Simulation summary

[r²SCAN+rVV10] GaAs (100) (F-43m)/Ba2ZnO3 (001) (C2/c) interface: work of separation per unit area = 1.09 J m-2, d_min (film–substrate) = 1.84 Å, interfacial dipole energy = 2.29 eV
[r²SCAN+rVV10] P6422 TaSi2(10-10) on Fm-3m HfC(100): work of separation per unit area = 2.80 J m-2, d_min (film–substrate) = 1.94 Å, interfacial contact potential = -0.27 eV
[r²SCAN+rVV10] RbI (100) (Fm-3m)/Sr3BiN (100) (Pm-3m) interface: work of separation per unit area = 0.410 J m-2, d_min (film–substrate) = 2.90 Å, interfacial dipole energy = -0.535 eV
[r²SCAN+rVV10] P4/nmm PrOCl(001) on Fm-3m CaSe(100), fit 2: work of separation per unit area = 0.276 J m-2, d_min (film–substrate) = 3.13 Å, interfacial dipole energy = -0.0309 eV
[r²SCAN+rVV10] I-42d AgInS2(110) on P21/c Pb2O3(10-1): work of separation per unit area = 0.88 J m-2, d_min (film–substrate) = 1.61 Å, interfacial dipole energy = 0.22 eV
[r²SCAN+rVV10] Au (111) (Fm-3m)/BAs (111)B (F-43m) interface, lattice match 2 (remark: this method failed a lab check: work of separation): work of separation per unit area = 1.77 J m-2
[r²SCAN+rVV10] RbLaO2 (0001) (R-3m)/CaZnF4 (112) (I41/a) interface: work of separation per unit area = 0.23 J m-2, d_min (film–substrate) = 2.90 Å, interfacial dipole energy = -0.80 eV
[r²SCAN+rVV10] NdZn (110) (Pm-3m)/V3B4 (001) (Immm) interface: work of separation per unit area = 3.70 J m-2, d_min (film–substrate) = 2.29 Å, interfacial contact potential = -0.74 eV
[r²SCAN+rVV10] P21/c LaTaO4(100) on P63/m Si3N4(10-10): work of separation per unit area = 2.35 J m-2, d_min (film–substrate) = 1.69 Å, interfacial dipole energy = -2.93 eV
[r²SCAN+rVV10] SnSe (010) (Cmcm)/NbBO4 (110) (I41/amd) interface: work of separation per unit area = 0.269 J m-2, d_min (film–substrate) = 2.96 Å, interfacial dipole energy = -1.37 eV
[r²SCAN+rVV10] SrCl2 (111) (Fm-3m)/ZrO2 (111) (Fm-3m) interface: work of separation per unit area = 0.238 J m-2, d_min (film–substrate) = 2.57 Å, interfacial dipole energy = 0.215 eV
[r²SCAN+rVV10] BaSe (100) (Fm-3m)/GaAs (110) (F-43m) interface: work of separation per unit area = 0.34 J m-2, d_min (film–substrate) = 2.51 Å, interfacial dipole energy = -1.08 eV
[r²SCAN+rVV10] FeSi (110) (P213)/CuAlTe2 (110) (I-42d) interface: work of separation per unit area = 1.77 J m-2, d_min (film–substrate) = 2.39 Å, interfacial dipole energy = 0.89 eV
[r²SCAN+rVV10] HoS (100) (Fm-3m)/TeO2 (100) (P41212) interface (remark: this method failed a lab check: work of separation): work of separation per unit area = 3.11 J m-2
[r²SCAN+rVV10] Cmcm BaPd(010) on P63/mmc WS2(0001) (remark: this method failed a lab check: work of separation): work of separation per unit area = 0.655 J m-2
[r²SCAN+rVV10] VRh3 (100) (Pm-3m)/MgGeAs2 (001) (I-42d) interface (remark: this method failed a lab check: work of separation): work of separation per unit area = 3.14 J m-2
[r²SCAN+rVV10] Pd (111)/Ga2O3 (100) (β-gallia structure) stack (remark: this method failed a lab check: a work of adhesion's change between two substrates): interface separation energy = 0.990 J m-2, min(W_sep, 2γ_metal) = 0.991 J m-2, θ_c = 118 degrees
[r²SCAN+rVV10] Pnma Ir2Si(010) on Cmcm ZrSi2(010): work of separation per unit area = 4.80 J m-2, d_min (film–substrate) = 2.32 Å, interfacial contact potential = 0.94 eV
[r²SCAN+rVV10] TiSi2 (001) (Fddd)/Hf (0001) (P63/mmc) interface: work of separation per unit area = 4.03 J m-2, d_min (film–substrate) = 2.54 Å, interfacial contact potential = -0.98 eV
[r²SCAN+rVV10] AlInAs2 (100) (P-4m2) [zincblende (110)]/Ba3As2O8 (0001) (R-3m) interface: work of separation per unit area = 0.239 J m-2, d_min (film–substrate) = 3.38 Å, interfacial dipole energy = 0.448 eV
[r²SCAN+rVV10] Nb4AlC3 (0001) (P63/mmc)/Bi2OS2 (001) (P4/nmm) interface (remark: this method failed a lab check: work of separation): work of separation per unit area = 3.08 J m-2
[r²SCAN+rVV10] TiB2 (10-12) (P6/mmm)/NbAs2 (20-1) (C2/m) interface: work of separation per unit area = 3.18 J m-2, d_min (film–substrate) = 2.08 Å, interfacial contact potential = -1.63 eV
[r²SCAN+rVV10] ScPd3 (100) (Pm-3m)/InGaN2 (100) (Pmc21) [wurtzite (11-20)] interface (remark: this method failed a lab check: work of separation): work of separation per unit area = 3.39 J m-2
[r²SCAN+rVV10] NbN (100) (Fm-3m)/NaF (100) (Fm-3m) interface, lattice match 2 (remark: this method failed a lab check: work of separation): work of separation per unit area = 0.446 J m-2
[r²SCAN+rVV10] Ba2ZrO4 (110) (I4/mmm)/AlGaN2 (100) (Pmc21) [wurtzite (11-20)] interface: work of separation per unit area = 1.95 J m-2, d_min (film–substrate) = 1.77 Å, interfacial dipole energy = -1.30 eV
[r²SCAN+rVV10] R-3 Pd20Te7(10-11) on Pm-3m ScAl3(111): work of separation per unit area = 3.26 J m-2, d_min (film–substrate) = 2.39 Å, interfacial contact potential = 0.46 eV
[r²SCAN+rVV10] ScB2 (0001) (P6/mmm)/CdSe (10-10) (P63mc) interface (remark: this method failed a lab check: work of separation): work of separation per unit area = 1.82 J m-2
[r²SCAN+rVV10] ZnTe (110) (F-43m)/GeSe (001) (Pnma) interface: work of separation per unit area = 0.273 J m-2, d_min (film–substrate) = 2.48 Å, interfacial dipole energy = 0.0764 eV
[r²SCAN+rVV10] Y2C (0001) (R-3m)/CuS (0001) (P63/mmc) interface: work of separation per unit area = 5.19 J m-2, d_min (film–substrate) = 2.74 Å, interfacial contact potential = 0.0935 eV
[r²SCAN+rVV10] Fd-3m Si(111) on I41/a SrAu2O4(110): work of separation per unit area = 3.88 J m-2, d_min (film–substrate) = 1.58 Å, interfacial dipole energy = -1.12 eV
[r²SCAN+rVV10] MoN (10-11) (P63mc)/W (110) (Im-3m) interface: work of separation per unit area = 5.19 J m-2, d_min (film–substrate) = 2.01 Å, interfacial contact potential = -1.04 eV
[r²SCAN+rVV10] SrTiO3 (100) (Pm-3m)/BaSrTi2O6 (110) (I4mm) [perovskite (100)] interface: work of separation per unit area = 2.92 J m-2, d_min (film–substrate) = 1.93 Å, interfacial dipole energy = -2.72 eV